Computed values

RaThBr₆ (radium thorium bromide) (C2/c) was studied in r2SCAN+rVV10, where its total spin moment per formula unit equals 0.00 μB.

Ga₁₆RhSn₇O₃₂ (gallium rhodium tin oxide) (Cm) was studied in r2SCAN (remark: the magnetic order is undecided), where its total spin moment per formula unit equals 1.00 μB.

Ti₂TaFe intermetallic (I4/mmm) was studied in MS-PBEl (remark: another spin order may be lower), where its total spin moment per formula unit equals 0.51 μB.

ZrNbVWO₁₀ (P2) was studied in r2SCAN+rVV10, where its total spin moment per formula unit equals 0.00 μB.

Within PBE, Mo3Mn2FeB (Fd-3m) (remark: another spin order may be lower) is found to have a total spin moment per formula unit of 2.40 μB.

Within r2SCAN+rVV10, BiSeS5 (P1) is found to have a total spin moment per formula unit of 0.00 μB.

Within r2SCAN, NpCu2Ge2 (I4/mmm) is found to have a total spin moment per formula unit of 0.00 μB.

ScTaC (scandium tantalum carbide) (P3̄m1) was studied in r2SCAN+rVV10, where its total spin moment per formula unit equals 0.00 μB.

Al₂Si (aluminum silicide) (P2₁/m) was studied in r2SCAN, where its total spin moment per formula unit equals 0.00 μB.

Within PBE, InAs (indium arsenide) (I4̄2d) is found to have a total spin moment per formula unit of 0.00 μB.

Mn₂CoNiP₂ (manganese cobalt nickel phosphide) (Pmn2₁) was studied in PBEsol (remark: another spin order may be lower), where its total spin moment per formula unit equals 5.12 μB.

Fe3Co3Pt2 (Amm2) was studied in r2SCAN, where its total spin moment per formula unit equals 15.72 μB.

CsMg(BF₄)₃ (R3̄) was studied in r2SCAN, where its total spin moment per formula unit equals 0.00 μB.

NaMgFeF₆ (sodium magnesium iron fluoride) (Pmma) was studied in r2SCAN+U, where its total spin moment per formula unit equals 0.00 μB.

Within r2SCAN+rVV10, SrReF₆ (strontium rhenium fluoride) (R3̄) (remark: other calculations of this phase find no net moment) is found to have a total spin moment per formula unit of 3.00 μB.

Within r2SCAN+U, VB₂O₄ (C2/c) is found to have a total spin moment per formula unit of 0.00 μB.

Within PBEsol, GdZnTl intermetallic (P6₃/mmc) is found to have a total spin moment per formula unit of 7.35 μB.

Within HSEsol, ZnIn₁₆Ge₇Te₃₂ (I4̄) is found to have a total spin moment per formula unit of 0.00 μB.

Within PBE, TaCrC₂ (tantalum chromium carbide) (R3̄m) (remark: another spin order may be lower) is found to have a total spin moment per formula unit of 1.64 μB.

γ-Co₂SiO₄ was studied in PBEsol, where its total spin moment per formula unit equals 6.00 μB.

ReTcCl₈ (rhenium technetium chloride) (Pc) was studied in r2SCAN+rVV10, where its total spin moment per formula unit equals 0.00 μB.

Na₂MgZnP₂ (sodium magnesium zinc phosphide) (P6̄m2) was studied in r2SCAN, where its total spin moment per formula unit equals 0.00 μB.

Within r2SCAN+rVV10, CaIn₂Se₄ (calcium indium selenide) (Fddd) is found to have a total spin moment per formula unit of 0.00 μB.

AlSiS₃ (R3̄) was studied in HSE06+D3, where its total spin moment per formula unit equals 0.00 μB.